DFT results

HSE06 gives BiFr2F6 (#164) a highest Bi on-site moment magnitude within atom-centered spheres of 0.15 Bohr magnetons and a highest F on-site moment magnitude within atom-centered spheres of 0.12 Bohr magnetons.

SOGGA gives NiV3 (#223) an average volume per atom of 12 Å3/atom.

r2SCAN+rVV10 with HSE06 band edges gives H_i in SrSeO3 (#14) (remark: further charges may be stable) a zero-phonon line (ZPL) for hole capture at q = -1 of 3.29 eV, a d_FC (hole capture, initial charge state -1) of 1.29 eV, a mean phonon energy E_ph for capture of a hole by the -1 charge state of 52 meV, a classical barrier for nonradiative hole capture in charge state -1 of 0.78 eV, a luminescence peak if a centre of charge -1 captures a hole radiatively of 2.00 eV and an emission FWHM at room temperature for hole capture in charge state -1 of 0.70 eV.

r2SCAN predicts that BeSeO3·H2O (#19) has a specific heat capacity at constant volume c_V (T = 298 K) of 0.730 J g⁻¹ K⁻¹.

MACE-MPA-0 (machine-learned potential) gives Au3Sr2Ge (#166) (-1.5% biaxial strain in the (0001) plane) a softest optical mode frequency at q = 0 (negative if unstable) of 24.71 1/cm.

r2SCAN predicts that SrMg2Pt (Cmcm) has a calculated band gap E_g of 0.0 eV.

r2SCAN gives ZnCu3Y2Ge4 (#115) an average Y Bader charge of 1.73 e, an average Cu Bader charge of -0.34 e, an average Zn Bader charge of 0.13 e and an average Ge Bader charge of -0.64 e.

r2SCAN+rVV10 predicts that SnAuF6 (#2) has a rate of change of the band gap with pressure of -0.4 meV/GPa, a calculated band gap volume deformation potential of 0.01 eV, a calculated direct band gap deformation potential ∂E_g,dir/∂ln V of -0.07 eV, a d ln μ/d ln V of the magnetic moment μ of -0.02 and a bulk modulus B of 34.3 GPa.

r2SCAN+rVV10 gives FeSi2P4 (#58) a calculated E_g^dir of 0.66 eV.

rev-vdW-DF2 gives Al2MoNb3C2 (#156) an average DOS within approximately ±0.4 eV of the Fermi level of 0.400 states/eV per atom.

r2SCAN+SOC predicts that elpasolite ScKCs2Cl6 has a magnitude of the valence-band spin splitting of 0.00 meV, a spin-splitting parameter α of the valence band of 0.00 eV Å, a magnitude of the conduction-band spin splitting of 0.00 meV and a spin-splitting coefficient α_CB of 0.00 eV Å.

r2SCAN+SOC gives MoLiRbO4 (#9) a magnitude of the valence-band spin splitting of 0.00 meV and a magnitude of the conduction-band spin splitting of 22 meV.

r2SCAN predicts that ZnPb2F6 (#138) (remark: has imaginary modes) has an optical dielectric constant of 3.19, an index of refraction (n) of 1.79, a double refraction of 0.042, a reflectance R (hν < E_g) of 0.080, an electronic polarizability α_e of 12.8 Å³ per formula unit and a maximum polar-mode LO frequency ω_LO of 482 1/cm.

Boltzmann equation in r2SCAN+rVV10, with As's mass set to 127.6 gives CuGa2AsTe2 (I-4m2) (temperature: 300, mass of: As, mass: 127.6) an orientation-averaged phonon thermal conductivity at room temperature from the Boltzmann transport equation using r²SCAN and a modified mass for one element of 16.54 W/(m K), a lattice thermal conductivity along the most conductive direction at room temperature (BTE, r2SCAN, atomic mass of one element changed) of 18.71 W/(m K), a lowest directional κ_L at room temperature (r2SCAN, phonon BTE, mass of one element altered) of 12.21 W/(m K), a lattice thermal conductivity anisotropy κ_max/κ_min at room temperature with one element's mass changed (BTE, r2SCAN) of 1.53, a κ_lat (avg., isotopically pure, 300 K, r2SCAN-BTE, mass of one element modified) of 16.94 W/(m K) and a mean phonon Γ/ω at room temperature (r2SCAN BTE, atomic mass of one species altered) of 0.79 %.

r2SCAN predicts that AgBa2Si (#38) has an average volume per atom of 34 Å3/atom.

r2SCAN gives W3Ta13 (#38) a DOS(E_F) (with SOC) of 1.09 per eV per atom and a spin-orbit-corrected cohesive energy E_coh of 7.56 eV per atom.

HSE06 predicts that AgCdF4 (I4/mcm) has a highest Ag on-site moment magnitude within atom-centered spheres of 0.63 Bohr magnetons.

r2SCAN gives Rb4AuO4 (I4/m) a hole effective density of states (Nv) at room temperature of 3.9e+20 cm⁻³, a valence-band separation E_v1 − E_v2 within the VBM spin channel of 0.00 eV and an energy separation between the spin-up and spin-down valence-band maxima of 0.16 eV.

r2SCAN predicts that SnAl2Ba3Si(101) (#44) (Ba-terminated, with Si beneath and, on the other side, Al-terminated, with Al and Ba beneath) has a surface energy averaged over both terminations of 0.76 J m⁻² and a mean direction-averaged surface stress (tensile positive) of 0.7 N/m.

PBEsol+DMFT gives MnInCaF6 (#149) a largest screened d-shell local moment in the paramagnetic phase of 4.809 Bohr magnetons and a largest equal-time local magnetic moment of any d shell of 4.828 Bohr magnetons.

HSE06 predicts that Fe on Zn's site in Zn2TaN3 (Cmc21) has a donor level (0/+) above E_v of 1.81 eV, a donor level (0/+) below E_c of 1.68 eV, an acceptor level (-/0) above E_v of 3.29 eV and an acceptor level (-/0) below E_c of 0.20 eV.

r2SCAN+rVV10 shifted to the HSE06 gap gives Fe2RaSe4 (#87) an ordinary-ray index of refraction at a wavelength of 589 nm of 3.45 and a refractive index at 589 nm for light polarized along c of 3.82.

r2SCAN gives Sn3Rh4La2Ge (#115) an average La Bader charge of 1.60 e, an average Rh Bader charge of -0.95 e, an average Sn Bader charge of 0.23 e and an average Ge Bader charge of -0.10 e.

r2SCAN+rVV10 predicts that Sr2SiTe2S2 (#11) has an elastic constant C44 of 23.4 GPa, an elastic constant C55 of 26.1 GPa, an elastic constant C66 of 17.6 GPa, an elastic constant C15 of -10.6 GPa, an elastic constant C25 of 1.4 GPa and an elastic constant C35 of 9.4 GPa.

r2SCAN predicts that BaO3(011) (#41) (terminated by half a layer of O, with half a layer of Ba and O beneath and, on the other side, terminated by half a layer of Ba, with half a layer of O and O beneath) has a surface energy averaged over both terminations of 0.71 J m⁻² and a mean direction-averaged surface stress (tensile positive) of -0.2 N/m.

r2SCAN predicts that Sn7Fe5 (#107) has an average volume per atom of 20 Å3/atom.

r2SCAN+rVV10 predicts that Bi2Ca (#63) has an incompressibility of 42 GPa.

r2SCAN predicts that In4Ga5Sn2 (P2/m) has an average In Bader charge of 0.18 e, an average Ga Bader charge of -0.13 e and an average Sn Bader charge of -0.04 e.

r2SCAN predicts that RhBiO3 (#161) has an average volume per atom of 12 Å3/atom.

HSE06 gives BaLi2GeSe3S (#8) a calculated band gap E_g of 2.5 eV.

r2SCAN+rVV10 gives NbTeSeI2 (#12) an energy above the convex hull of 15 meV per atom, a cohesive energy (E_coh) of 3.56 eV per atom, a ρ_calc of 5.80 g/cc and a heat of formation with spin-orbit effects included of -0.573 eV per atom.

PBEsol gives ScKO2 (#160) a calculated band gap E_g of 3.8 eV.